At the DFT (PBEsol) level, Ba3SrO8 (Immm) (remark: doubtful: the cell and its end members may not have kept one structure) shows an excess enthalpy over a mechanical mixture of I4/mmm BaO2 and I4/mmm SrO2 of 12.01 meV/atom.